| Formula | Space group | Case | Functional | Remark | Result |
|---|---|---|---|---|---|
| ordered In0.5Al0.5P | P-4m2, no. 115 | In vacancy | r²SCAN with HSE06 band edges | - | unpaired-spin count for q = +3 0.00; unpaired-spin count for q = +1 0.00; unpaired-spin count for q = -1 2; unpaired-spin count for q = -2 1; unpaired-spin count for q = -3 0.00 |
| Cu4TiTe4 | P-43m, no. 215 | - | r²SCAN+rVV10 | - | modulus of elasticity in shear 26 GPa; Young's modulus E 70 GPa |
| Ta3Si2 | P4/mbm, no. 127 | substitutional Ni on the Si site, 1 in every 12 substituted | r²SCAN | - | a 6.679 Å; unit-cell parameter c 3.484 Å; doped-site bond distance d_avg, averaged over the 9 nearest neighbours 2.599 Å; change in average atomic volume -0.490 % |
| Sr2AsI | R-3m, no. 166 | - | r²SCAN+rVV10 | - | electric field gradient (EFG) Vzz at strontium nuclei 3.26 ×10²¹ V/m²; asymmetry parameter of the electric field gradient at Sr 0.00; unsigned quadrupole coupling constant (QCC) of Sr 24.1 MHz; Sr NQR frequency ν_NQR (highest line) 4.01 MHz; electric field gradient (EFG) Vzz at arsenic nuclei 3.64 ×10²¹ V/m²; asymmetry parameter of the electric field gradient at As 0.00 |
| Sn3As2Te2S4 | R-3m, no. 166 | - | r²SCAN+rVV10 | has imaginary modes; without LO-TO splitting | top zone-centre optical mode 237 cm-1 |
| InCrBr2F | P4/mmm, no. 123 | - | r²SCAN+U+rVV10 | - | net magnetic moment μ 0.0 μB per atom |
| RuB2 | - | (110) film, about 7 Å thick, with P for the outermost B | HSE | - | calculated Eg 0.0 eV |
| NaInGe2O6 | C2/c, no. 15 | - | r²SCAN | - | stiffness coefficient c44 42.6 GPa; stiffness coefficient c55 29.1 GPa; stiffness coefficient c66 54.7 GPa; stiffness coefficient c15 15.9 GPa; stiffness coefficient c25 11.4 GPa; stiffness coefficient c35 17.5 GPa |
| double perovskite Ba2MnMoO6 | - | - | r²SCAN+U with independent particles and r²SCAN+U's gap, at long wavelengths | - | independent-particle birefringence Δn in the long-wavelength limit 0.000; index of refraction n(λ → ∞) at the independent-particle level 2.37 |
| β-bismuth niobate | - | - | r²SCAN | - | mean Bi on-site force constant 181 N/m; mean Nb on-site force constant 488 N/m; mean O on-site force constant 189 N/m |
| Sc4GeS3 | I4/mmm, no. 139 | - | r²SCAN | - | modulus of elasticity in shear 66 GPa; Young's modulus E 163 GPa |
| Sr3Cu2FeO9 | P-3m1, no. 164 | - | r²SCAN | - | 3d orbital population per Cu atom (occupied states) 8.9; barycentre of the filled part of the Cu 3d band referenced to the Fermi energy -3.40 eV; 3d orbital population per Fe atom (occupied states) 5.7; barycentre of the filled part of the Fe 3d band referenced to the Fermi energy -4.29 eV; 2p orbital population per O atom (occupied states) 5.0; barycentre of the filled part of the O 2p band referenced to the Fermi energy -2.34 eV |
| C7H5LaO7S | P-1, no. 2 | - | r²SCAN+rVV10 | - | unsigned quadrupole coupling constant (QCC) of S 6.50 MHz; S NQR frequency ν_NQR (highest line) 3.33 MHz |
| Hf2PtPd | Amm2, no. 38 | - | vdW-DF2 | - | ΔEf -0.9 eV atom⁻¹ |
| V3MoRu2 | P4/mmm, no. 123 | - | r²SCAN | - | mean-field critical temperature 191 K; TCW 191 K; spin-wave bandwidth 281 meV |
| CsScGeBr6 | P312, no. 149 | +1.5% [11-20]/[0001] shear strain | TASK | - | calculated direct gap Eg,dir 3.446 eV |
| Cs3K3MnCl8 | R-3m, no. 166 | - | r²SCAN+U+rVV10 | - | μ_Mn 4.55 Bohr magnetons |
| SiN1.333 glass | - | substitutional Tl on the Si site, arithmetic mean over sites | HSE | this method missed its lab check in oxides; a learned potential made the glass | -2 → -1 charge transition level above the valence band top, atoms fixed in the relaxed structure of charge state -2 1.71 eV; -2 → -1 charge transition level below the conduction band bottom, atoms fixed in the relaxed structure of charge state -2 2.44 eV; -2 → -3 charge transition level above the valence band top, atoms fixed in the relaxed structure of charge state -2 3.81 eV; -2 → -3 charge transition level below the conduction band bottom, atoms fixed in the relaxed structure of charge state -2 0.34 eV; -3 → -2 charge transition level above the valence band top, atoms fixed in the relaxed structure of charge state -3 2.15 eV; -3 → -2 charge transition level below the conduction band bottom, atoms fixed in the relaxed structure of charge state -3 2.08 eV |
| NaPb2CrCl8 | P2/m, no. 10 | - | r²SCAN+U+rVV10 | - | E_above_hull 75 meV per atom; volumetric mass density 3.99 g/cm³; DFT+SOC formation energy -1.393 eV atom⁻¹ |
| Ba2Cu | I4/mmm, no. 139 | - | HISS | without LO-TO splitting | top zone-centre optical mode 94 cm-1 |
| HfZr2NbN4 | P2/m, no. 10 | - | r²SCAN | - | electric field gradient (EFG) Vzz at hafnium nuclei 2.06 ×10²¹ V/m²; asymmetry parameter of the electric field gradient at Hf 0.40; unsigned quadrupole coupling constant (QCC) of Hf 168 MHz; Hf NQR frequency ν_NQR (highest line) 35.4 MHz; electric field gradient (EFG) Vzz at niobium nuclei -1.02 ×10²¹ V/m²; asymmetry parameter of the electric field gradient at Nb 0.90 |
| clinopyroxene CaMnSi2O6 | - | - | r²SCAN+U | - | 3d orbital population per Mn atom (occupied states) 5.2; barycentre of the filled part of the Mn 3d band referenced to the valence band edge Ev -2.09 eV; 3p orbital population per Si atom (occupied states) 0.9; barycentre of the filled part of the Si 3p band referenced to the valence band edge Ev -6.16 eV; 2p orbital population per O atom (occupied states) 5.2; barycentre of the filled part of the O 2p band referenced to the valence band edge Ev -4.42 eV |
| Cs2MgCdAs2 | P-4m2 | - | DFT-LDA | doubtful: it includes the strain energy of another functional's geometry | ΔEf -0.6 eV atom⁻¹ |
| ZrNbNiSi2 | C2/m, no. 12 | - | r²SCAN | - | maximum ρλ over the transport axes 20.3 ×10⁻¹⁶ Ω m² |